NaAgF4 [I4/mcm, no. 140] was studied in r2SCAN meta-GGA, where its energy above hull (E_hull) equals 0.0 meV atom⁻¹, its cohesive energy equals 3.13 eV/atom and its mass density equals 4.35 g/cm³. Measurements on NaAgF4 (I4/mcm) find a density of 4.23 g/cm³ (KBrF4 type, powder, X-ray density).

Within r2SCAN meta-GGA, BaCaGa4O8 [P-31m, no. 162] is found to have an energy above hull (E_hull) of 0.0 meV atom⁻¹, a cohesive energy of 5.19 eV/atom and a mass density of 5.07 g/cm³.

Within r2SCAN meta-GGA, Sr3PoO6 [P21/c] is found to have an energy above hull (E_hull) of 0.0 meV atom⁻¹, a cohesive energy of 4.79 eV/atom, a mass density of 5.98 g/cm³ and a ΔEf with SOC of -2.258 eV/atom.

CdReF6 [R-3, no. 148] was studied in r2SCAN meta-GGA, where its energy above hull (E_hull) equals 0.0 meV atom⁻¹, its cohesive energy equals 4.12 eV/atom, its mass density equals 5.88 g/cm³ and its ΔEf with SOC equals -2.376 eV/atom.